Simulation summary

| Formula | Space group | Case | Method | Remark | Lowest stable net charge [e] |
|---|---|---|---|---|---|
| gallium(III) nitride (GaN) | - | C-S pair (C_Ga–S_N) | DFT-HSE06 | the host may rearrange around C_Ga–S_N(0); shallow levels aren't counted | 0 |
| zinc(II) selenide (ZnSe) | - | vacant Zn site (Va_Zn) | DFT-HSE06 | shallow levels aren't counted | -2 |
| diamond cubic Si | Fd-3m | Al on Si's site next to interstitial C | DFT-HSE06 | Al_Si–C_i can rearrange into a lower defect; shallow levels aren't counted | -1 |
| hafnium zirconate (HfZrO4) | Pc, no. 7 | Ga-W pair (Ga_Hf–W_Hf), ordered arrangement of the alloy atoms | DFT-HSE06 | some electrons of Ga_Hf–W_Hf(-7) may be the host's own; Ga_Hf–W_Hf(-7) may not be converged; the host may rearrange around Ga_Hf–W_Hf(-7); a level of Ga_Hf–W_Hf may be missing; shallow levels aren't counted | -7 |
| monoclinic ZrO2 | P21/c | N on O's site next to Y on Zr's site | DFT-HSE06 | shallow levels aren't counted | -2 |
| alpha-quartz SiO2 | P3221 | Mg on Si's site next to interstitial Cu | DFT-HSE06 | the host may rearrange around Mg_Si–Cu_i(-3); Mg_Si–Cu_i(-3) may not be converged; Mg_Si–Cu_i can rearrange into a lower defect; shallow levels aren't counted | -3 |